Calculated properties

Q: What does r²SCAN+rVV10 give for NiRh3Se8 in C2/m?
A: The bare plasma frequency ωpl is 3.56 eV, the root-mean-square Fermi velocity is 4.46 ×10⁵ m/s, the interconnect figure of merit ρλ is 18.6 ×10⁻¹⁶ Ω m², the min. plasma freq. is 2.95 eV, the ħω_p (max) is 3.88 eV and the resistivity × MFP along the best axis is 15.9 ×10⁻¹⁶ Ω m².

Task: estimate the r2SCAN meta-GGA result for YAu₄Bi in #191.
Answer: bare plasma frequency ωpl 6.16 eV, root-mean-square Fermi velocity 8.76 ×10⁵ m/s, interconnect figure of merit ρλ 12.0 ×10⁻¹⁶ Ω m², min. plasma freq. 5.32 eV, ħω_p (max) 6.54 eV and resistivity × MFP along the best axis 11.0 ×10⁻¹⁶ Ω m²

Task: estimate the r2SCAN meta-GGA result for Pd₆Ag₂BP in #148.
Answer: bare plasma frequency ωpl 3.21 eV, root-mean-square Fermi velocity 5.06 ×10⁵ m/s, interconnect figure of merit ρλ 25.4 ×10⁻¹⁶ Ω m², min. plasma freq. 3.16 eV, ħω_p (max) 3.23 eV and resistivity × MFP along the best axis 24.9 ×10⁻¹⁶ Ω m²

Q: What does r2SCAN meta-GGA give for CaAgAuZn₂ in #44?
A: The bare plasma frequency ωpl is 6.03 eV, the root-mean-square Fermi velocity is 8.94 ×10⁵ m/s, the interconnect figure of merit ρλ is 12.8 ×10⁻¹⁶ Ω m², the min. plasma freq. is 5.99 eV, the ħω_p (max) is 6.06 eV and the resistivity × MFP along the best axis is 12.3 ×10⁻¹⁶ Ω m².

Task: estimate the r2SCAN meta-GGA result for TiCu5Zn4 in P4/mmm.
Answer: bare plasma frequency ωpl 6.54 eV, root-mean-square Fermi velocity 7.60 ×10⁵ m/s, interconnect figure of merit ρλ 9.18 ×10⁻¹⁶ Ω m², min. plasma freq. 5.06 eV, ħω_p (max) 7.17 eV and resistivity × MFP along the best axis 7.80 ×10⁻¹⁶ Ω m²

Q: What does r²SCAN+rVV10 give for Ba4Se3Cl in I4/mmm?
A: The bare plasma frequency ωpl is 2.86 eV, the root-mean-square Fermi velocity is 6.24 ×10⁵ m/s, the interconnect figure of merit ρλ is 37.8 ×10⁻¹⁶ Ω m², the min. plasma freq. is 2.64 eV, the ħω_p (max) is 2.97 eV and the resistivity × MFP along the best axis is 34.8 ×10⁻¹⁶ Ω m².

Task: estimate the r²SCAN+rVV10 result for In₃Sb in #194.
Answer: bare plasma frequency ωpl 5.19 eV, root-mean-square Fermi velocity 9.61 ×10⁵ m/s, interconnect figure of merit ρλ 18.8 ×10⁻¹⁶ Ω m², min. plasma freq. 4.46 eV, ħω_p (max) 6.41 eV and resistivity × MFP along the best axis 13.6 ×10⁻¹⁶ Ω m²

Q: What does r2SCAN meta-GGA give for Mg₁₆TiAl₁₂ in #217?
A: The bare plasma frequency ωpl is 3.47 eV, the root-mean-square Fermi velocity is 4.47 ×10⁵ m/s, the interconnect figure of merit ρλ is 21.7 ×10⁻¹⁶ Ω m² and the spin polarization of the current is -21 %.

Q: What does r2SCAN meta-GGA give for CaLaMg₂Au₄ in #166?
A: The bare plasma frequency ωpl is 4.65 eV, the root-mean-square Fermi velocity is 6.09 ×10⁵ m/s, the interconnect figure of merit ρλ is 15.1 ×10⁻¹⁶ Ω m², the min. plasma freq. is 3.54 eV, the ħω_p (max) is 5.11 eV and the resistivity × MFP along the best axis is 12.9 ×10⁻¹⁶ Ω m².

Task: estimate the r2SCAN meta-GGA result for LaNi₈P₂ in #12.
Answer: bare plasma frequency ωpl 3.09 eV, root-mean-square Fermi velocity 2.77 ×10⁵ m/s, interconnect figure of merit ρλ 15.2 ×10⁻¹⁶ Ω m², min. plasma freq. 2.49 eV, ħω_p (max) 3.63 eV and resistivity × MFP along the best axis 11.8 ×10⁻¹⁶ Ω m²

Task: estimate the r2SCAN meta-GGA result for MnGeO in #1.
Answer: bare plasma frequency ωpl 3.29 eV, root-mean-square Fermi velocity 5.37 ×10⁵ m/s, interconnect figure of merit ρλ 27.3 ×10⁻¹⁶ Ω m², min. plasma freq. 0.84 eV, ħω_p (max) 4.84 eV and resistivity × MFP along the best axis 13.1 ×10⁻¹⁶ Ω m²

Task: estimate the r2SCAN meta-GGA result for Ca₂AgZn₂ in #15.
Answer: bare plasma frequency ωpl 4.19 eV, root-mean-square Fermi velocity 4.83 ×10⁵ m/s, interconnect figure of merit ρλ 15.0 ×10⁻¹⁶ Ω m², min. plasma freq. 3.81 eV, ħω_p (max) 4.54 eV and resistivity × MFP along the best axis 12.9 ×10⁻¹⁶ Ω m²